Q: What does r²SCAN+rVV10 give for Al₂CS in P-3m1?
A: The unit cell volume (Z = 2) is 123.5 Å³ and the volume per atom is 15.44 Å³.

Q: What does r²SCAN give for NiPdSi4 in P4/mmm?
A: The unit cell volume (Z = 1) is 86.78 Å³ and the volume per atom is 14.46 Å³.

Task: estimate the vdW-DF-cx result for NdOsBr in P-3m1.
Answer: unit cell volume (Z = 2) 166.1 Å³

Task: estimate the r²SCAN result for O₅Sb₄ in Imm2.
Answer: unit cell volume 2258 Å³ and number of formula units Z 12

Q: What does PBE give for Co₆Fe₄Mn₅Ni in Fmmm (remark: doubtful)?
A: The unit cell volume is 707.2 Å³ and the number of atoms in the cell is 64.

Task: estimate the r²SCAN result for Cu3Ga in Pm-3m.
Answer: unit cell volume 48.57 Å³ and number of formula units Z 1

Task: estimate the GFN1-xTB (tight binding) result for Al₅As₆Ga in Pmm2.
Answer: unit cell volume 264.5 Å³, number of formula units Z 1 and volume per atom 22.05 Å³

Q: What does HSE06 give for GaPt₂Sc in P6₃/mmc?
A: The unit cell volume is 136.7 Å³ and the number of atoms in the cell is 8.